Computed values

| Formula | Symmetry | Case | Theory | Remark | Result |
|---|---|---|---|---|---|
| Ni2AuCu | Cmmm | - | PBEsol | - | lowest optical phonon at the zone centre (negative if imaginary) 79.28 cm⁻¹ |
| orthorhombic BaCu2S2(001)/rhombohedral Ba2PCl(0001) interface | - | - | r2SCAN+rVV10 | - | shortest distance across 2.32 Å |
| LiInMo3O8 | P3m1 | Mg on the In site | HSE06 | further charges may be stable | transition level above valence band (0/-1) 0.72 eV; transition level below conduction band (0/-1) 1.96 eV |
| cubic Na2S(111)/tetragonal MgF2(100) heterojunction, lattice match 2 | - | - | r2SCAN+rVV10 with HSE06 band edges | - | valence offset (film less substrate) 6.79 eV; conduction offset (film less substrate) 0.742 eV |
| MgRuPtGa | Pmmm | - | r2SCAN | - | permittivity at 633 nm (ε1) 4.1; permittivity at 633 nm (ε2) 20 |
| TiSn3SSe7 | P3m1 | external pressure of 2 GPa | LDA | - | calculated band gap 0.00 eV |
| Sr2BiI | R-3m | - | r2SCAN+rVV10 | - | electron density of states mass 0.96 m_e; effective density of conduction states at 300 K 2.4e+19 per cm³; distance to the next conduction band 1.26 eV; hole mass 1.3 m_e; hole density of states mass 2.0 m_e; effective density of valence states at 300 K 7e+19 per cm³ |
| MgCr4Se8 | F-43m | - | r2SCAN + SOC | - | orbital moments (spins along a, Cr) -0.013 μB |
| chalcopyrite BeSiAs2 | I-42d | (101) surface, ending in As over Be and, on the other side, ending in Be over As | r2SCAN | - | mean surface energy 1.31 J/m²; mean tensile surface stress averaged over directions 2.4 N/m |
| Pb2HgCl6 | Pnnm | - | r2SCAN+rVV10 | - | energy above hull 74 meV/atom; cohesive energy 2.83 eV/atom; density 5.01 g/cm³; formation energy with spin-orbit coupling -1.109 eV/atom |
| CrHfNbO6 | P42nm | temp. 600 K | r2SCAN+U | - | frequency below which heat is carried in 100 nm grains (50%) 86 cm-1; frequency below which heat is carried in 100 nm grains (90%) 283 cm-1 |
| ordered GeTe0.2Se0.8(31-2) slab | C2/m | Ge5TeSe4 termination above Ge5TeSe4, from the bulk band edges | r2SCAN | - | surface electron affinity 3.73 eV |